## HfSSe in P6$_3$mc, hexagonal
optB88-vdW results
volume of the unit cell: 145.5 Å³
number of atoms in the cell: 6

## FeSi-type RuSi
PET-OMAD-S (machine-learned potential) results
volume of the unit cell: 103.0 Å³
number of atoms in the cell: 8

## CaYMgIn in F-43m, cubic
r2SCAN meta-GGA results
unit cell volume (16 atoms): 441.6 Å³

## V$_{10}$Ge$_3$Si$_3$ in Fmm2, orthorhombic
r2SCAN meta-GGA results
cell volume V: 855.0 Å³
number of formula units Z: 4

## CsTiBr$_4$ in Cmcm, orthorhombic
r2SCAN+rVV10 results
volume of the conventional unit cell (24 atoms): 819.8 Å³

## SrTiO$_3$ in Amm2, orthorhombic
PET-OMAD-S (machine-learned potential) results
cell volume: 117.9 Å³
number of formula units Z: 2
volume per atom: 11.79 Å³

## LaHfRh2 in Cmcm
r2SCAN+rVV10 results
volume of the conventional unit cell: 324.3 Å³
number of atoms in the cell: 16
volume per atom: 20.27 Å³

## BeCdSe$_2$ in Pmc2$_1$, orthorhombic
DFT (PBEsol) results
unit cell volume (8 atoms): 174.9 Å³